## AgRuF$_{8}$ in Fd-3m
PBE results
unit cell volume: 1151 Å³
number of atoms in the cell: 80